DFT results

Q: What does r2SCAN give for Nb₂Ti₃Si₄ in P2₁/c?
A: The Fermi-level DOS projected onto Ti 3d orbitals (per eV per Ti atom) is 0.29, the Fermi-level DOS projected onto Nb 4d orbitals (per eV per Nb atom) is 0.34 and the Fermi-level DOS projected onto Si 3p orbitals (per eV per Si atom) is 0.040.

Q: What does r2SCAN give for Ti2TaBi in P4/mmm?
A: The shear modulus is 67.9 GPa, the Young modulus is 174 GPa, the Poisson's ratio ν is 0.28, the D_calc is 10.7 g/cm³, the hydrostatic bulk modulus is 131 GPa and the universal elastic anisotropy (A_U) is 0.09.

Task: estimate the r2SCAN shifted to the HSE06 gap result for BiLaO₂Se in P2₁/m.
Answer: n_b(589 nm) 2.64, n_a(589 nm) 2.65 and refractive index along c* at a wavelength of 589 nm 2.76

Task: estimate the r2SCAN result for MgNi2Al in Fm-3m.
Answer: D(E) averaged from about 0.2 eV below to about 0.2 eV above E_F 0.585 states/eV per atom, average Fermi velocity 5.638 10⁵ m/s, directionally averaged bare plasma frequency 6.948 eV and ρ_0λ averaged over transport directions 7.003 10⁻¹⁶ Ω m²

Q: What does r2SCAN give for Ga₅Ag₄Mg₂ in Immm?
A: The plasma energy is 5.75 eV, the v_F,rms is 8.64 ×10⁵ m/s, the ρ_0 × λ is 14.0 ×10⁻¹⁶ Ω m², the minimum plasma frequency is 5.20 eV, the maximum plasma energy ħω_p is 6.45 eV and the product of bulk resistivity and mean free path (ρ_0λ) along the optimal axis is 11.7 ×10⁻¹⁶ Ω m².

Q: What does r2SCAN+rVV10 give for RbK3Ag2Bi2 in Pm?
A: The energy above hull (E_hull) is 1 meV atom⁻¹, the cohesive energy (E_coh) is 2.27 eV/atom, the D_calc is 4.87 g/cm³ and the formation energy with SOC is -0.381 eV/atom.

Task: estimate the r2SCAN result for Cu₃MnCa₂Ge₄ in P4̄m2.
Answer: ΔE_f -0.40 eV/atom

Q: What does r2SCAN give for InPd₆Mg in Fm3̄m?
A: The shear modulus is 36 GPa and the Young modulus is 99 GPa.

Q: What does r2SCAN+rVV10 give for NbHfTe₄ in P3̄m1?
A: The plasma energy is 2.76 eV, the v_F,rms is 4.63 ×10⁵ m/s, the ρ_0 × λ is 31.4 ×10⁻¹⁶ Ω m², the minimum plasma frequency is 0.71 eV, the maximum plasma energy ħω_p is 3.34 eV and the product of bulk resistivity and mean free path (ρ_0λ) along the optimal axis is 21.4 ×10⁻¹⁶ Ω m².

Q: What does r2SCAN give for ErLi₂SbS₄ in P2/m?
A: The CBM effective mass is 0.44 m0.

Q: What does r2SCAN+rVV10 give for SnBa₅Te₆ in C2/m?
A: The shear modulus is 18.7 GPa, the Young modulus is 47.4 GPa, the Poisson's ratio ν is 0.27, the D_calc is 5.26 g/cm³, the hydrostatic bulk modulus is 33.8 GPa and the universal elastic anisotropy (A_U) is 2.0.

Task: estimate the r2SCAN result for Cu₂NaK₃P₂ in Pm.
Answer: VB1–VB2 splitting 0.15 eV